Computed values

Formula	Space group	Method	Remark	Result
C14 Laves phase Fe₂Nb	P6₃/mmc	DFT-r2SCAN	-	cell volume V (12 atoms) 164.6 Å³
Pd2AgSn	P4/mmm	MACE-MPA-0 (machine-learned potential)	-	cell volume V (Z = 2) 140.0 Å³
CHf₃N₂	C2/m	DFT-r2SCAN	-	cell volume V (24 atoms) 283.3 Å³; volume per atom 11.80 Å³
S₆TeTi₂	C2/m	r2SCAN+rVV10	-	cell volume V 389.3 Å³; number of atoms in the cell 18; volume per atom 21.63 Å³
C₂Mn₂Sc	Fddd	r2SCAN+rVV10	-	cell volume V 420.2 Å³; number of formula units Z 8
GaO₃Sc	C2/m	DFT-PBE	-	cell volume V (Z = 4) 243.7 Å³
CdHg₂Te₄Tl₂	C2	DFT-PBEsol	-	cell volume V 1130 Å³; number of formula units Z 4
InTaO₄ (indium orthotantalate)	C2/m	MACE-MPA-0 (machine-learned potential)	-	cell volume V 708.5 Å³; number of formula units Z 8
AgCuZr₄	P4/mmm	DFT-PBEsol	-	cell volume V 117.8 Å³; number of atoms in the cell 6
Ag₂Cu₂InNi₄Sn₃	Imm2	DFT-PBEsol	-	cell volume V 407.5 Å³; number of atoms in the cell 24; volume per atom 16.98 Å³
CuLaSi	P6₃/mmc	DFT-r2SCAN	-	cell volume V 129.1 Å³; number of formula units Z 2; volume per atom 21.52 Å³
Na₂Rh	Fm3̄m	DFT-HSE06	doubtful: the run may have ended in a false, metastable or unconverged electronic or spin state	cell volume V (12 atoms) 345.7 Å³
AuGa₂Rh₄Zn	P4/mmm	DFT-r2SCAN	-	cell volume V (8 atoms) 112.6 Å³
O₈Si₃Sn	R3m	rigid-ion Morse (force field)	-	cell volume V (hexagonal axes) 706.8 Å³; number of formula units Z 3
Cl₄LuNa	Pbcn	r2SCAN+rVV10	-	cell volume V (Z = 4) 625.0 Å³
CdFrI₃	C2/m	DFT-HSE06	-	cell volume V 1041 Å³; number of formula units Z 4; volume per atom 52.04 Å³
Sc2MnGa5	I4/mmm	DFT-r2SCAN	-	cell volume V 269.8 Å³; number of atoms in the cell 16
LiBeN	P21/c	DFT-PBE	-	cell volume V 102.7 Å³; number of atoms in the cell 12; volume per atom 8.560 Å³
melilite-type distrontium magnesium disilicate	-	r2SCAN+rVV10	-	cell volume V (24 atoms) 328.1 Å³; volume per atom 13.67 Å³
H₅NaRb₄	R3̄m	BLYP	-	cell volume V (hexagonal axes, 30 atoms) 773.3 Å³
alpha-elemental bismuth	-	DFT (LDA)	-	cell volume V (hexagonal axes) 200.5 Å³; number of atoms in the cell 6
In₂N₃Sc	Cmc2₁	DFT-PBEsol	-	cell volume V 359.6 Å³; number of atoms in the cell 24; volume per atom 14.98 Å³
BeHg₃Te₄	P4̄3m	PET-OMat-S (machine-learned potential)	-	cell volume V 262.4 Å³; number of formula units Z 1
Cu₃S₂Te₂V	Cmm2	r2SCAN+rVV10	-	cell volume V 350.4 Å³; number of formula units Z 2
As₄Co₂HfPd₂Zr₂	Pm	DFT-r2SCAN	-	cell volume V (11 atoms) 186.7 Å³
I₄KRb₂Tl	P2/m	PET-OMat-S (machine-learned potential)	-	cell volume V (Z = 1) 392.9 Å³
AlSiP3	Pnma	DFT-r2SCAN	-	cell volume V 371.4 Å³; number of atoms in the cell 20
CGe₂Sn₃	I4̄m2	DFT-PBEsol	-	cell volume V 286.2 Å³; number of atoms in the cell 12; volume per atom 23.85 Å³
SeTeZn₂	P3m1	DFT-PBE	-	cell volume V 106.2 Å³; number of atoms in the cell 4; volume per atom 26.56 Å³
VSi31O64	C2	DFT-r2SCAN	-	cell volume V (Z = 2) 2772 Å³
V3W	Fm-3m	DFT-PBEsol	-	cell volume V (16 atoms) 217.9 Å³
Na4AgCl5	Immm	r2SCAN+rVV10	-	cell volume V (Z = 2) 428.0 Å³